A configurationally random alloy of Nb3Te2Se2 in P6_3/m, #176 was studied in r²SCAN+rVV10, where its mean nearest-neighbour Nb–Te distance equals 2.83 Å and its mean nearest-neighbour Nb–Se distance equals 2.70 Å.
A random alloy of Sr0.2Ca1.8CuO3 in Immm was studied in DFT-r2SCAN, where its mean nearest-neighbour Sr–O distance equals 2.52 Å and its mean nearest-neighbour Ca–O distance equals 2.46 Å.